crystal, space group, case, functional, remark, result
alpha-quartz SiO2, P3221, As on Si's site next to interstitial O, r2SCAN, the host may rearrange around As_Si–O_i(-3); As_Si–O_i(-3) may not be converged, transition level above valence band (-1/-3) 5.75 eV
barium carbonate, No. 59, hydrogen interstitial (Hᵢ), r²SCAN with HSE06 band edges, -, transition level above valence band (+1/-1) 3.43 eV; transition level below conduction band (+1/-1) 3.04 eV